Computed values

1. Au1 Cu2 V1 in No. 194: r²SCAN formation energy per atom 0.12 eV atom⁻¹
2. CuNiAuO4 in Imma, at 300 K: r²SCAN+U Λ$_{median}$ of heat-carrying phonons 58 nm, median group velocity of heat-carrying phonons 2.5 km s⁻¹, median relaxation time of heat-carrying phonons 19 ps
3. Mg1 Pd14 Sn1 in No. 123: r²SCAN interband contribution to ε$_2$ at 3 eV 9.7, interband contribution to ε$_2$ at 5 eV 5.1
4. Hf1 In1 Mg2 in No. 123: r²SCAN Hf quadrupolar coupling magnitude 244 MHz, highest nuclear quadrupole resonance frequency of hafnium 52.4 MHz, electric field gradient V$_{zz}$ at In 12.9 ×10²¹ V/m², EFG asymmetry parameter η at the In site 0.00, In quadrupolar coupling magnitude 241 MHz, highest nuclear quadrupole resonance frequency of indium 40.1 MHz
5. AlInN$_2$ (100) (Pmc2$_1$) [wurtzite (11-20)]/InVO$_4$ (011) (Cmcm): r²SCAN+rVV10 W$_{sep}$ 2.34 J/m², closest atomic contact across the interface 1.75 angstrom, interfacial dipole energy -1.16 eV
6. BaNiF5 in P212121: r²SCAN+U root mean square displacement (RMSD) of Ba along the crystallographic a axis at 298 K 0.102 angstrom, u$_{rms}$(Ba) along b at 298 K 0.096 angstrom, rms displacement of Ba along c at 298 K 0.090 angstrom, root mean square displacement (RMSD) of Ni along the crystallographic a axis at 298 K 0.089 angstrom, u$_{rms}$(Ni) along b at 298 K 0.086 angstrom, rms displacement of Ni along c at 298 K 0.078 angstrom
7. Cs6 S6 U1 in No. 148: r²SCAN+rVV10 shifted to the HSE06 gap long-wavelength limit of the optical refractive index n$_∞$ 2.10, high-frequency relative permittivity 4.43, refractive index at 589 nm 2.27, double refraction at long wavelengths 0.033, optical anisotropy Δn (589 nm) 0.054, lowest photon energy with direct absorption coefficient α$_{dir}$ ≥ 1 μm⁻¹ 2.75 eV
8. Bi1 F5 Ge1 in No. 15: HSE calculated E$_g$ 4.05 eV
9. Ba1 Co1 Er2 O5 in No. 71: r²SCAN+U electric field gradient V$_{zz}$ at Ba -10.2 ×10²¹ V/m², EFG asymmetry parameter η at the Ba site 0.42, Ba quadrupolar coupling magnitude 58.5 MHz, highest nuclear quadrupole resonance frequency of barium 30.1 MHz, electric field gradient V$_{zz}$ at Co 13.5 ×10²¹ V/m², EFG asymmetry parameter η at the Co site 0.16
10. Ti2PtN in R-3m: GGA-PBEsol lowest zone-center optical phonon frequency (negative if imaginary) 105.6 cm⁻¹, phonon-limited in-plane resistivity ρ$_{ab}$ at 300 K 17.30 μΩ cm, phonon-induced electrical resistivity in the c direction at 300 K 73.49 μΩ cm, electron-phonon coupling strength λ 0.381, mean free path of electrons at 300 K 5.841 nm
11. Al6 Co1 Ni4 Rh1 in No. 25, Vac$_{\mathrm{Ni}}^{×}$ (site 4 of 4), 24-atom cell, from the pure elements: r²SCAN formation enthalpy 1.07 eV
12. copper chromium diselenide in No. 160, Cr_Cu + Cu_Cr antisite pair, charge: 0: r²SCAN (remark: ends as another defect, in which an exchanged atom lies far from the site that it was given) energy required to interchange two atoms on nearby lattice sites 1.38 eV
13. Ga1 Si1 Te3 in No. 162, CB electrons: r²SCAN + SOC (remark: The undoped crystal's own electrons and holes change the coefficient by 10 μV/K or more up to 10¹⁸ per cm³ at 300 K, up to 10¹⁹ at 600 K and up to 10²⁰ at 900 K, and the second set's often at heavier doping and lower temperature too. Those values hang on the gap, and on giving electrons and holes the same relaxation time. r2SCAN usually makes a gap too narrow. HSE06 gives these bands a gap of 0.42 eV) S (900 K, doping 1e+18 cm⁻³) -87 μV/K, S (900 K, doping 1e+19 cm⁻³) -111 μV/K, S (900 K, doping 1e+20 cm⁻³) -194 μV/K, S (900 K, doping 1e+21 cm⁻³) -81 μV/K
14. (001) L10 manganese aluminum surface, outermost layer Al, subsurface Mn and, on the other side, outermost layer Mn, subsurface Al: r²SCAN γ$_{avg}$ 2.01 J/m², average isotropic surface stress (positive = tensile) 0.1 N/m
15. chalcopyrite silver aluminium telluride, Re$_{\mathrm{Ag}}$, 1 in 8: HSE unit-cell edge length a 6.381 angstrom, unit-cell edge length c 11.99 angstrom, average distance from the impurity site to the 4 nearest atoms 2.646 angstrom, volume change per atom -1.001 %
16. amorphous TeO2: r²SCAN (remark: a learned potential made the glass) static dielectric constant 26.13, high-frequency dielectric constant 4.64